First-principles data

La6SiAs2Te3 [C2/m]
functional: r2SCAN+rVV10
energy above hull: 1 meV/atom
cohesive energy: 5.39 eV/atom
states at Fermi level: 0.39 per eV per atom
unenhanced Sommerfeld coefficient: 11.0 mJ/(mol K²)
density: 6.07 g/cm³
formation energy with spin-orbit coupling: -1.737 eV/atom